DFT results

Compound & Space group & Theory & Result \\
\hline
GdGa2AlO6 & Cm & GGA-PBEsol & volume of the conventional unit cell 237.4 Å³; number of formula units Z 2 \\
Zr$_{6}$In$_{3}$CAs$_{2}$ & Cm, no. 8 & HSE & cell volume (24 atoms) 507.4 Å³ \\